Computed values

Sc4InSiN2 (P-6m2)
functional: r²SCAN
scandium 3d density of states at the Fermi energy per eV per scandium atom: 0.66
indium 5s density of states at the Fermi energy per eV per indium atom: 0.043
indium 5p density of states at the Fermi energy per eV per indium atom: 0.27
silicon 3p density of states at the Fermi energy per eV per silicon atom: 0.18
nitrogen 2p density of states at the Fermi energy per eV per nitrogen atom: 0.021